Computed values

We ran r2SCAN+rVV10 on TiVCo2Sb2 [P-4m2] and found that its unit cell volume (6 atoms) is 98.23 Å³.

We ran HSE06 on SrSiCl6 [Fm-3m] and found that its unit cell volume (Z = 4) is 1058 Å³.